Simulation summary

[SevenNet-0 (machine-learned potential)] HfO₄Sn in P-4m2, #115: unit cell volume = 69.99 Å³, number of atoms in the cell = 6, volume per atom = 11.67 Å³
[DFT (PBEsol)] AgGaSc in P-6m2, #187: unit cell volume (Z = 1) = 53.67 Å³
[r2SCAN meta-GGA] BrCl₃Cs₄I₄Sn₂ in C2/m, #12: cell volume V = 1230 Å³, number of formula units Z = 2
[r2SCAN meta-GGA] MnCN2 in R-3m: volume of the unit cell (hexagonal axes, 12 atoms) = 136.7 Å³
[r2SCAN+rVV10] LZC in R-3, #148: unit cell volume (hexagonal axes, 27 atoms) = 602.9 Å³, volume per atom = 22.33 Å³
[r2SCAN+rVV10] hydrophilite (calcium chloride): unit-cell volume (Z = 2) = 164.2 Å³, volume per atom = 27.36 Å³
[rev-vdW-DF2] carbon dioxide in Pa-3, #205: conventional cell volume (12 atoms) = 168.8 Å³
[DFT (PBE)] ordered K₀.₇₅Rb₀.₂₅H in Pm-3m, #221: unit-cell volume (8 atoms) = 195.7 Å³
[r2SCAN meta-GGA] Bi₂Pt₃Sn₇ in P3m1, #156: cell volume (Z = 1) = 303.1 Å³
[r2SCAN+rVV10] AsFeRb in P4/nmm, #129: volume of the conventional unit cell (Z = 2) = 145.4 Å³
[r2SCAN meta-GGA] Pt₂Sr in Fd-3m, #227: volume of the unit cell (24 atoms) = 478.3 Å³
[r2SCAN meta-GGA] MoRu in P4/nmm: cell volume (4 atoms) = 59.84 Å³
[PET-OMAD-S+D3(BJ) (machine-learned potential)] Mg2CdZnSe4 in P3m1: conventional cell volume (8 atoms) = 198.6 Å³
[PET-OMat-S (machine-learned potential)] Nb₃Sb₂Ta₃ in Pmm2, #25: unit cell volume = 150.4 Å³, number of formula units Z = 1, volume per atom = 18.79 Å³
[r2SCAN meta-GGA] Cl₂LiNa in P4/mmm, #123: cell volume = 78.21 Å³, number of formula units Z = 1, volume per atom = 19.55 Å³
[r2SCAN+D3(BJ)] Bi2Te3-type In2Te3 in R-3m: unit cell volume (hexagonal axes) = 462.6 Å³, number of atoms in the cell = 15
[r2SCAN meta-GGA] BNi₈Pt₈ in I4/mmm, #139: cell volume V = 438.6 Å³, number of formula units Z = 2
[DFT (PBE)] LaMnCrIr2As12 in P-1: unit cell volume = 315.8 Å³, number of atoms in the cell = 17
[r2SCAN meta-GGA] antifluorite Mg2Ge in Fm-3m: cell volume V (Z = 4) = 256.7 Å³, volume per atom = 21.39 Å³
[r2SCAN+rVV10] zirconium ditelluride in P-3m1, #164: cell volume V = 93.09 Å³, number of atoms in the cell = 3
[r2SCAN meta-GGA] Ca₂GaSi₃ in Imm2, #44: cell volume V (12 atoms) = 247.9 Å³, volume per atom = 20.66 Å³
[r2SCAN+U] Mn₄O₇ in P-1, #2: conventional cell volume (Z = 2) = 222.4 Å³
[MACE-MPA-0 (machine-learned potential)] AlBiO₃ in Imma, #74: conventional cell volume (Z = 4) = 224.2 Å³
[PET-OMat-S (machine-learned potential)] PtSnY in F-43m, #216: volume of the unit cell (12 atoms) = 295.0 Å³, volume per atom = 24.58 Å³
[DFT (PBEsol)] Co₃V in I4/mmm, #139: volume of the unit cell = 84.80 Å³, number of formula units Z = 2
[r2SCAN meta-GGA] CuIn₃ in Pnma, #62: unit-cell volume = 346.6 Å³, number of formula units Z = 4
[MACE-MPA-0 (machine-learned potential)] Na₂OTe in P31m, #157: conventional cell volume (12 atoms) = 280.9 Å³, volume per atom = 23.41 Å³
[PET-OMat-S (machine-learned potential)] MnP-type CrP in Pnma: unit-cell volume (Z = 4) = 97.49 Å³, volume per atom = 12.19 Å³
[r2SCAN meta-GGA] MgPbSSe in R-3m, #166: cell volume (hexagonal axes, 24 atoms) = 561.2 Å³
[r2SCANh] orthorhombic silver niobium oxide in Pbcm, #57: unit cell volume (40 atoms) = 486.8 Å³
[r2SCAN meta-GGA] Pt2Nb14N13 in R3m: unit cell volume (hexagonal axes) = 994.4 Å³, number of atoms in the cell = 87, volume per atom = 11.43 Å³
[r2SCAN meta-GGA] O₁₂PbRb₂W₃ in R-3m, #166: conventional cell volume (hexagonal axes, 54 atoms) = 852.7 Å³, volume per atom = 15.79 Å³